Computed values

| formula | symmetry | case | functional | remark | calculated band gap [eV] |
|---|---|---|---|---|---|
| AuCuNi | C2/m | - | HSE06 hybrid DFT | - | 0.00 |
| CdMgS₂ | P3m1 | - | HSE06 hybrid DFT | - | 2.87 |
| ScW2B6 | R-3m | - | r2SCAN meta-GGA | - | 0.00 |
| Li₄P₂O₈·4H₂O | P2₁/c | - | r2SCAN meta-GGA | - | 4.63 |
| C₁₁H₁₂O₃ | C2 | - | HSE06 hybrid DFT | - | 3.66 |
| Fe₂NpGe₂ | C2/m | - | r2SCAN meta-GGA | - | 0.00 |
| MoGaZn₂O₅ | P3m1 | - | r2SCAN meta-GGA | - | 0.32 |
| ZrCoNiSn | F-43m | (110) surface, 6.6 Å film | HSE06 hybrid DFT | - | 0.00 |
| TiClI3 | P63mc | - | DFT-LDA | - | 1.54 |
| C₆H₅N₃OTe | P2₁ | under an applied pressure of 6 GPa | rVV10 | - | 1.49 |
| Ho₂PmK₃S₆ | C2/m | - | HSE06 hybrid DFT | 4f levels left out | 3.19 |
| Hg₁₄Ag₈GdLiB₈Se₃₂ | P4̄ | - | HSE06 hybrid DFT | - | 0.84 |